DFT results

We ran PET-OMAD-S (machine-learned potential) on BIn<sub>5</sub>P<sub>4</sub>Sb<sub>2</sub> (space group Pm) and found that its volume of the unit cell is 303.3 Å³ and its number of atoms in the cell is 12. When wurtzite BeO (space group P63mc) is calculated with HSEsol, the volume of the unit cell (Z = 2) is 26.84 Å³. When MoPt3Pd3 (space group P63/m) is calculated with PET-OMAD-S (machine-learned potential), the volume of the unit cell (Z = 2) is 205.9 Å³. When Be<sub>2</sub>O<sub>5</sub>Zn<sub>3</sub> (space group P2<sub>1</sub>) is calculated with DFT (PBE), the volume of the unit cell is 196.4 Å³ and the number of formula units Z is 2. We ran PBE+D3(BJ) on Ga<sub>4</sub>SSe<sub>2</sub>Te (space group P3m1) and found that its volume of the unit cell is 200.6 Å³ and its number of atoms in the cell is 8. When AgAu<sub>3</sub>Pd<sub>4</sub>V<sub>4</sub> (space group C2) is calculated with PET-OMat-S (machine-learned potential), the volume of the unit cell (24 atoms) is 364.5 Å³. When As<sub>3</sub>GaIn<sub>3</sub>Sb (space group R3m) is calculated with BLYP, the volume of the unit cell (hexagonal axes, 24 atoms) is 766.1 Å³. When Al<sub>2</sub>As<sub>3</sub>In<sub>3</sub>P<sub>2</sub> (space group R3m) is calculated with DFT (PBEsol), the volume of the unit cell (hexagonal axes) is 745.5 Å³, the number of formula units Z is 3 and the volume per atom is 24.85 Å³. We ran DFT (PBEsol) on Ag<sub>2</sub>AlCa<sub>2</sub> (space group Immm) and found that its volume of the unit cell (10 atoms) is 233.0 Å³. We ran hybrid DFT (HSE06) on K2HgGeTe4 (space group I-42m) and found that its volume of the unit cell is 551.4 Å³, its number of formula units Z is 2 and its volume per atom is 34.46 Å³. When Br<sub>4</sub>Cl<sub>2</sub>GeHf (space group Cm) is calculated with DFT (r2SCAN), the volume of the unit cell is 583.4 Å³ and the number of formula units Z is 2. We ran DFT (PBEsol) on AsC<sub>2</sub>CdHf<sub>4</sub> (space group P-6m2) and found that its volume of the unit cell is 130.4 Å³, its number of atoms in the cell is 8 and its volume per atom is 16.30 Å³. We ran hybrid DFT (HSE06) on In<sub>2</sub>S<sub>3</sub>Si (space group P-1) and found that its volume of the unit cell is 337.9 Å³, its number of atoms in the cell is 12 and its volume per atom is 28.16 Å³. When Rb2K4SbP (space group R-3m) is calculated with r2SCAN+rVV10, the volume of the unit cell (hexagonal axes) is 827.3 Å³, the number of formula units Z is 3 and the volume per atom is 34.47 Å³. When PtPdTe2S2 (space group P2/m) is calculated with PET-OMat-S (machine-learned potential), the volume of the unit cell (6 atoms) is 137.3 Å³. We ran DFT (r2SCAN) on BeCl<sub>4</sub>Cu<sub>2</sub> (space group I-42m) and found that its volume of the unit cell is 280.8 Å³ and its number of formula units Z is 2.